| compound | symmetry | functional | width of hyperbolic range [eV] | mean interband ε2 from 800 to 2500 nm |
|---|---|---|---|---|
| orthorhombic La3Bi2Te | Immm | r2SCAN+rVV10 | 0.00 | 0.98 |
| tetragonal ScZr12Zn3 | P4/mmm | DFT-r2SCAN | 0.00 | 59 |
| tetragonal Au4GaSnSb2 | I4/mmm | DFT-r2SCAN | 0.00 | 45 |
| rhombohedral LaNiPdGa | R3m | DFT-r2SCAN | 0.00 | 27 |
| rhombohedral Sc4IrAg3 | R-3m | DFT-r2SCAN | 0.00 | 25 |
| monoclinic LaNiGa11 | C2/m | DFT-r2SCAN | 0.00 | 91 |
| hexagonal Mg3Ir3CuGa2 | P-62m | DFT-r2SCAN | 0.00 | 28 |
| Ti6GaAs2 | P-62m | DFT-r2SCAN | 0.00 | 39 |
| orthorhombic Nb6Mo5Pd | Immm | DFT-r2SCAN | 0.00 | 71 |
| hexagonal Sr2Ag7Al12 | P-6 | DFT-r2SCAN | 0.00 | 56 |
| PdAu3 | Pmmn | DFT-r2SCAN | 0.00 | 14 |
| monoclinic AgBi2 | C2/m | r2SCAN+rVV10 | 0.00 | 30 |
| LaRh4B | P6/mmm | DFT-r2SCAN | 0.00 | 41 |
| orthorhombic Nb3V2Mo3 | Immm | DFT-r2SCAN | 0.00 | 54 |
| LaCu3Zn2 | P6/mmm | DFT-r2SCAN | 0.00 | 45 |
| orthorhombic Cu5AlSi | Cmcm | DFT-r2SCAN | 0.00 | 43 |